LDA predicts that PbSbO2Br in Cmcm has a cell volume V (20 atoms) of 376.0 Å³. r2SCAN+rVV10 predicts that Cs6SnO in C2/m has a cell volume V (Z = 4) of 1844 Å³. r2SCAN+rVV10 gives Ag3 Nb1 Se4 in I$\bar{4}$2m a cell volume of 420.0 Å³ and a number of formula units Z of 2. r2SCAN gives PtSbSe in P213 a cell volume (12 atoms) of 260.9 Å³. PBE predicts that Al3 N8 V3 in P$\bar{6}$ has a unit cell volume (14 atoms) of 177.6 Å³. PBEsol gives Hg1 Mg1 Se3 Zn1 in P1 a volume of the unit cell (Z = 1) of 154.2 Å³. SevenNet-l3i5 (machine-learned potential) predicts that ceria (CeO$_2$) has a cell volume (Z = 4) of 163.2 Å³. PBEsol gives vanadium phosphide in P6$_3$/mmc a cell volume (Z = 4) of 106.6 Å³ and a volume per atom of 13.33 Å³. SevenNet-0 (machine-learned potential) gives Cu1 Ga1 Mg6 in I4/mmm a unit cell volume of 320.2 Å³ and a number of formula units Z of 2. r2SCAN+rVV10 predicts that rubidium dibromoiodide in Pnma has a unit-cell volume of 577.6 Å³ and a number of atoms in the cell of 16. N12 gives SrMg2PtPb in Fmm2 a cell volume of 497.8 Å³ and a number of formula units Z of 4. PBE predicts that zinc-blende niobium nitride in F$\bar{4}$3m has a volume of the conventional unit cell (8 atoms) of 108.7 Å³. HSE06+D3 gives platinum disulfide in R$\bar{3}$m a volume of the unit cell (hexagonal axes) of 195.8 Å³ and a number of formula units Z of 3. HSEsol gives Y2Cu2Ga in Cmmm a cell volume (10 atoms) of 195.6 Å³. r2SCAN predicts that Cd4 S1 Te4 Zn1 in R3m has a cell volume V (hexagonal axes) of 954.1 Å³, a number of formula units Z of 3 and a volume per atom of 31.80 Å³. optB86b-vdW predicts that S7 Te1 V1 W3 in P3m1 has a unit cell volume (Z = 1) of 223.0 Å³. r2SCAN+U predicts that Mg2 Mn1 O8 P2 in P2$_1$/c has a volume of the unit cell (26 atoms) of 329.7 Å³. r2SCAN gives Fe1 Nb2 in I4$_1$/amd a conventional cell volume of 777.1 Å³ and a number of formula units Z of 16. r2SCAN+D3(BJ) predicts that As2 C2 F12 N2 Te4 in P2$_1$/c has a unit cell volume of 811.5 Å³, a number of formula units Z of 2 and a volume per atom of 18.44 Å³. MACE-MPA-0 (machine-learned potential) predicts that stannite copper manganese tin sulfide in I$\bar{4}$2m has a unit cell volume of 329.5 Å³ and a number of atoms in the cell of 16. r2SCAN predicts that Cl3 Cs2 I1 Pb1 in I4mm has a unit cell volume (Z = 2) of 593.8 Å³. r2SCAN gives Cu1 Pt3 Sn4 Sr2 in P$\bar{4}$m2 a conventional cell volume (10 atoms) of 229.7 Å³. rVV10 gives Ge1 Hf1 O8 Ti2 in Pmm2 a unit cell volume (Z = 1) of 136.7 Å³. PET-OMat-S (machine-learned potential) predicts that Li1 Na1 Nb2 O6 in R3 has a volume of the conventional unit cell (hexagonal axes) of 359.2 Å³, a number of formula units Z of 3 and a volume per atom of 11.97 Å³.